Task: estimate the PBEsol+DMFT result for the Ta-Co compound Ta3Co in Cmcm.
Answer: maximum long-time d-shell magnetic moment in the paramagnetic phase 0.281 μ_B, max. instantaneous d moment 1.513 μ_B and quasi-particle mass in units of the bare band mass 1.191